DFT results

PBEsol gives InAlGa2Mn2 (Cm, #8) a unit cell volume of 797.8 Å³ and a number of formula units Z of 8.
r²SCAN+rVV10 predicts that SnPd15La16Sb32 (I-42m, #121) has a unit cell volume (128 atoms) of 3287 Å³.
r2SCAN predicts that AuAgCs3Cl2Br3 (I4mm, #107) has a volume of the conventional unit cell of 748.8 Å³ and a number of atoms in the cell of 20.
r2SCAN predicts that Zn6Pd5Ir (Cmmm, #65) has a unit-cell volume of 331.7 Å³, a number of atoms in the cell of 24 and a volume per atom of 13.82 Å³.
PBEsol gives GaInO3 II a unit cell volume (Z = 2) of 117.8 Å³ and a volume per atom of 11.78 Å³.
r²SCAN+rVV10 gives GaScTe2Se (Cmc2_1, #36) a volume of the unit cell of 1738 Å³ and a number of formula units Z of 12.
r2SCAN gives Zn5S2Se2Te (C2/m, #12) a volume of the unit cell of 389.6 Å³, a number of atoms in the cell of 20 and a volume per atom of 19.48 Å³.
LDA gives D019 V3Sn (P63/mmc) a volume of the conventional unit cell of 117.2 Å³ and a number of formula units Z of 2.
r2SCAN predicts that CaSnN2 (Pmmn) has a cell volume V of 122.6 Å³ and a number of formula units Z of 2.
PBEsol predicts that lithium nitrate (R-3c, #167) has a unit cell volume (hexagonal axes, Z = 6) of 283.4 Å³ and a volume per atom of 9.448 Å³.
PET-OMAD-S (machine-learned potential) gives Ga3AsSb2 (I-4m2, #119) a volume of the unit cell of 318.0 Å³ and a number of formula units Z of 2.
LDA predicts that B3AlN3As (Pm, #6) has a unit-cell volume (Z = 1) of 78.10 Å³.